Computed values

[DD-RSH-CAM with spin-orbit coupling] MgCdTeSe in R3m: calculated lowest direct band-to-band transition energy minus band gap in DD-RSH-CAM = 0.00 eV